First-principles data

r2SCAN+U predicts that manganese metavanadate (space group C2/m) has an effective density of states in the valence band at 300 K of 5e+20 cm^-3, an energy separation to the next valence band of the same spin of 0.55 eV and an energy offset to the valence-band maximum of the other spin channel of 1.47 eV.
HSE06+SOC gives electron transport in (NH4)2SrFe(CN)6 (space group P2_1/c) (remark: The electrons are so heavy that they may hop rather than move in bands, which the calculation assumes) a thermoelectric power (TEP) at 600 K with doping of 1e+18 per cubic centimetre of -754 μV K⁻¹, a thermoelectric power (TEP) at 600 K with doping of 1e+19 per cubic centimetre of -555 μV K⁻¹, a thermoelectric power (TEP) at 600 K with doping of 1e+20 per cubic centimetre of -357 μV K⁻¹ and a thermoelectric power (TEP) at 600 K with doping of 1e+21 per cubic centimetre of -158 μV K⁻¹.
r2SCAN+rVV10 predicts that the (100) surface of SrPo (space group Fm-3m) has a surface electron affinity at the semilocal level of 2.70 eV and a surface semilocal ionization energy of 4.49 eV.
HSE predicts that Mg3Si4O10(OH)2 (space group P-1) has a computed Eg^dir of 7.30 eV and a computed Eg (with SOC) of 7.29 eV.
r²SCAN gives MnCu4Au (space group F-43m) a N(EF) of 0.39 per eV per atom.
GGA-PBEsol gives V2AuCu (space group P4mm) a lowest zone-center optical phonon frequency (negative if imaginary) of 135.4 1/cm, a phonon-limited basal-plane resistivity at 300 K of 58.62 uOhm cm, a phonon-limited resistivity along the c axis at 300 K of 96.39 uOhm cm, an electron-phonon coupling parameter of 1.097 and an electron mean free path at 300 K of 1.528 nm.
r²SCAN predicts that the (101) surface of Ta5W2Mo2B2 (space group Cmmm) has a WF of 4.70 eV.
r²SCAN gives Y2ZnSe4 (space group Fd-3m) a bandgap (r2SCAN, SOC not included) of 0.64 eV.